Computed values

crystal	space group	theory	remark	result
tetragonal intermetallic Zr2TiGa	P4/mmm	SCAN+rVV10	-	E_form -0.37 eV/atom
Heusler Fe2SnV	-	revPBE	-	Fe spin moment 1.60 μB; V spin moment 0.00 μB
Ni3TeSe	P21/m	r2SCAN	-	Se 4p electron count per atom (filled states) 4.6; barycentre of the filled part of the Se 4p band referenced to the Fermi energy -5.25 eV
amorphous indium tin silicon gallium oxide (Sn/(In+Sn+Si+Ga) = 0.24, Si/(In+Sn+Si+Ga) = 0.14, Ga/(In+Sn+Si+Ga) = 0.11)	-	r²SCAN+rVV10	a learned potential made the glass	mass density 6.100 g/cm³; Young's modulus 104.763 GPa; average cation coordination 5.455; mean bond distance 2.058 angstrom; energy of formation from the elements -1.986 eV/atom